Simulation summary

ScGa2Al [P4/mmm] by r²SCAN -> volume of the unit cell (Z = 1) 67.12 Å³, volume per atom 16.78 Å³
In5AlP5Sb [Pmm2] by MACE-MPA-0 (machine-learned potential) -> volume of the unit cell 322.7 Å³, number of formula units Z 1, volume per atom 26.89 Å³
Ca2PtO4 [Pbam] by PBEsol -> volume of the unit cell (Z = 2) 173.2 Å³, volume per atom 12.37 Å³
BaGa4C5 [P2_1/m] by r2SCAN+rVV10 -> volume of the unit cell (Z = 8) 1260 Å³, volume per atom 15.75 Å³